First-principles data

strontium aluminum iridium oxide SrAlIrO6 (space group P312)
functional: r2SCAN meta-GGA
ΔE_hull: 65 meV atom⁻¹
cohesive energy: 5.23 eV atom⁻¹
density of states at the Fermi energy: 0.27 per eV per atom
γ_bare: 5.67 mJ/(mol K²)
calculated density: 5.64 g/cm^3
formation energy E_f calculated with spin–orbit coupling (SOC): -1.963 eV atom⁻¹

Zr6Ta3IrRh2 intermetallic (space group Cmmm)
functional: PBEsol+DMFT
Sommerfeld coefficient γ: 25.97 mJ/(mol K²)

Ca3Co2Sn7 (space group Cmmm)
functional: r2SCAN meta-GGA
ΔE_hull: 80 meV atom⁻¹
cohesive energy: 3.54 eV atom⁻¹
density of states at the Fermi energy: 0.60 per eV per atom
γ_bare: 16.8 mJ/(mol K²)
calculated density: 6.17 g/cm^3
formation energy E_f calculated with spin–orbit coupling (SOC): -0.332 eV atom⁻¹

non-crystalline Ta0.69Si0.21Pb0.1O2.245
functional: r2SCAN+rVV10
remark: a learned potential made the glass
vibrational entropy at 300 K: 2.44 k_B per atom
ZPE: 76.0 meV atom⁻¹

HfZrRhIr (space group F-43m)
functional: r2SCAN meta-GGA
ΔE_hull: 92 meV atom⁻¹
cohesive energy: 7.05 eV atom⁻¹
density of states at the Fermi energy: 0.85 per eV per atom
γ_bare: 8.04 mJ/(mol K²)
calculated density: 13.38 g/cm^3
formation energy E_f calculated with spin–orbit coupling (SOC): -0.897 eV atom⁻¹

Hf4Co (space group I4/m)
functional: r2SCAN meta-GGA
ΔE_hull: 71 meV atom⁻¹
cohesive energy: 6.13 eV atom⁻¹
density of states at the Fermi energy: 0.98 per eV per atom
γ_bare: 11.60 mJ/(mol K²)
calculated density: 12.98 g/cm^3
formation energy E_f calculated with spin–orbit coupling (SOC): -0.099 eV atom⁻¹

BaIrRhCu (space group R3m), (11-20) surface, 6.5 Å film
functional: PBEsol+DMFT
Sommerfeld coefficient γ: 9.892 mJ/(mol K²)

Cu6Sn5 with gold occupying 4 out of 12 copper sites and gallium occupying 5 out of 10 tin sites
functional: r2SCAN meta-GGA
volume change on formation from the elements: -3.30 %
formation energy: -0.108 eV/atom
formation energy relative to competing phases: 0.044 eV/atom

ZrRhAu2 intermetallic (space group P4/nmm)
functional: r2SCAN meta-GGA
ΔE_hull: 2 meV atom⁻¹
cohesive energy: 5.13 eV atom⁻¹
density of states at the Fermi energy: 0.54 per eV per atom
γ_bare: 5.08 mJ/(mol K²)
calculated density: 14.12 g/cm^3
formation energy E_f calculated with spin–orbit coupling (SOC): -0.649 eV atom⁻¹

copper chromium titanium sulfide CuCrTiS4 (space group Ima2)
functional: r2SCAN meta-GGA
ΔE_hull: 0.0 meV atom⁻¹
cohesive energy: 4.56 eV atom⁻¹
density of states at the Fermi energy: 0.03 per eV per atom
γ_bare: 0.49 mJ/(mol K²)
calculated density: 3.96 g/cm^3
lab value: CuCrTiS4 (spinel, Fd-3m): density 3.93 g/cm³ (X-ray density)

strontium magnesium germanide Sr5Mg3Ge4 (space group P-43m)
functional: r2SCAN meta-GGA
mean coefficient of linear thermal expansion at T = 300 K: 17.41 ppm/K
Grüneisen parameter at 300 K: 1.436
molar heat capacity at constant pressure and 300 K: 295.3 J/(mol K)
entropy at 298.15 K: 472.6 J/(mol K)

CaRhAu intermetallic (space group Imma)
functional: r2SCAN meta-GGA
ΔE_hull: 21 meV atom⁻¹
cohesive energy: 4.23 eV atom⁻¹
density of states at the Fermi energy: 0.69 per eV per atom
γ_bare: 4.86 mJ/(mol K²)
calculated density: 9.81 g/cm^3
formation energy E_f calculated with spin–orbit coupling (SOC): -0.604 eV atom⁻¹